Mn6Ge11O28 (space group P-1, triclinic) was studied in r2SCAN+U, where its unit cell volume (Z = 1) equals 487.4 Å³ and its volume per atom equals 10.83 Å³.